Computed values

r2SCAN+U run on Mn₂Mo₃O₈ in P6₃mc finished: net moment = 0.00 μB/formula unit